- CuF3, O_F in a sheet, 1-in-24 replacement: DFT-PBEsol (remark: doubtful) conduction band minimum below the vacuum level 8.7 eV